Computed values

When NbCu2 (P6/mmm) is calculated with phonons alone in PBEsol, at 300 K, the electron λ$_{mfp}$(300 K) is 15.7 nm.